Crystal, Space group, Method, Magnetic moment per atom [μB per atom]
tetragonal NaAgCrO₄, No. 82, DFT-PBE, 0.0
monoclinic MnWO₄, No. 9, r²SCAN+U, 0.0
BaTaO3, Pm-3m, DFT (r2SCAN), 0.0
tetragonal YCuGa₃, No. 107, DFT-PBEsol, 0.0
orthorhombic FePdP, No. 62, DFT (r2SCAN), 0.0
hexagonal Mn₃Co₃SiP₂, No. 174, DFT-PBE, 1.1
CaMnPtGe2, P4/nmm, DFT (r2SCAN), 0.0
monoclinic TcBr₄, No. 13, r²SCAN+rVV10, 0.0
triclinic NbSiSe₄Br₄, No. 2, DFT (LDA), 0.0
orthorhombic MnPtGe₂O₆, No. 65, DFT (r2SCAN), 0.0
monoclinic Na₃SbF₆, No. 12, DFT (r2SCAN), 0.0
rhombohedral AgTe₃, No. 166, optB86b-vdW, 0.0